Pb2MnWO6 (C2/m) | CHGNet 0.3.0 (machine-learned potential) | cell volume V (Z = 2) 276.3 Å³
In4 S3 Si1 (P2/c) | r2SCAN | cell volume V (16 atoms) 353.3 Å³ | volume per atom 22.08 Å³
Co1 Y1 Zn4 (F-43m) | r2SCAN | cell volume 372.2 Å³ | number of formula units Z 4
Au2 Ge2 La1 (I4/mmm) | MACE-MPA-0 (machine-learned potential) | cell volume V 214.5 Å³ | number of formula units Z 2
K2PdCl4 (P4/mmm) | PET-OMat-S+D3(BJ) (machine-learned potential) | conventional cell volume (7 atoms) 200.5 Å³ | volume per atom 28.64 Å³
Ni3 Pb4 Pd1 Pt4 (Cm) | PBEsol (remark: doubtful: it relaxed to a cell whose proportions differ from the given one's by over 8%) | unit cell volume 414.9 Å³ | number of atoms in the cell 24
Ni1 Sc1 Si2 (Cmcm) | r2SCAN | volume of the unit cell (Z = 4) 235.5 Å³
C2H9N4NaO3S (P-1) | r2SCAN+rVV10 | unit cell volume (40 atoms) 386.4 Å³ | volume per atom 9.660 Å³
Hf1 O6 Ta1 V2 (R3) | CHGNet 0.3.0 (machine-learned potential) | unit cell volume (hexagonal axes, Z = 3) 360.2 Å³
Hf2 N4 Zr1 (Pnma) | r2SCAN | unit cell volume (28 atoms) 342.4 Å³
B6 Hg2 O11 (P1) | PBE | unit cell volume (19 atoms) 695.6 Å³
O13 S3 Si2 (Ia-3) | r2SCAN | unit-cell volume (Z = 8) 2344 Å³ | volume per atom 16.28 Å³
O10 Sn3 Zn2 Zr1 (Cm) | rigid-ion Morse (force field) | volume of the unit cell (Z = 2) 419.5 Å³
PtIn2 (Fm-3m) | PBEsol | conventional cell volume (Z = 4) 258.6 Å³ | volume per atom 21.55 Å³
fcc lead | PBEsol | cell volume (4 atoms) 120.8 Å³ | volume per atom 30.20 Å³
MgIn2CuAl3Ge2 (Amm2) | HSE12s | volume of the unit cell (18 atoms) 339.4 Å³ | volume per atom 18.85 Å³